Computed values

crystal; space group; method; result
K2Cu2OsO6; R-3m; r²SCAN+U; unit cell volume (hexagonal axes, 33 atoms) 461.7 Å³
stannite CdCu₂GeTe₄; -; HSE06; "unit cell volume 462.5 Å³; number of atoms in the cell 16; volume per atom 28.91 Å³"
AlGa₂LuO₆; No. 146; MACE-MPA-0 (machine-learned potential); unit cell volume (hexagonal axes, 30 atoms) 315.8 Å³
TiV₂; No. 139; r2SCAN; "unit cell volume 92.40 Å³; number of atoms in the cell 6"
wurtzite ClCu; -; PBE+D3; unit cell volume (4 atoms) 76.58 Å³
C₃Ge₃Si₂; No. 8; r2SCAN; "unit cell volume 218.2 Å³; number of atoms in the cell 16"
AlLaSe₂; No. 11; r2SCAN; "unit cell volume 196.3 Å³; number of formula units Z 2"
PbFCl-type ClFSr; -; PBE; unit cell volume (6 atoms) 122.7 Å³
AsScSeTe₂; No. 166; rVV10; unit cell volume (hexagonal axes, 30 atoms) 848.3 Å³
Ge₂NiPd; No. 31; PET-OMat-S (machine-learned potential); "unit cell volume (Z = 2) 121.8 Å³; volume per atom 15.22 Å³"
B₂F₈LiNa; No. 12; r2SCAN; "unit cell volume 268.6 Å³; number of formula units Z 2"
FeMoTi₆; No. 69; EAM (force field); "unit cell volume (Z = 4) 526.6 Å³; volume per atom 16.46 Å³"
AlCo₇RuTa₃; No. 156; HSEsol; "unit cell volume 157.2 Å³; number of atoms in the cell 12"
HfGaSe; P4/nmm; SCAN; "unit cell volume (6 atoms) 110.6 Å³; volume per atom 18.44 Å³"
IScTe₄Zr; No. 25; r²SCAN+rVV10; unit cell volume (7 atoms) 238.1 Å³
ordered Sn₀.₅Ge₀.₅Sb₂Se₄; No. 10; PBE; unit cell volume (14 atoms) 363.0 Å³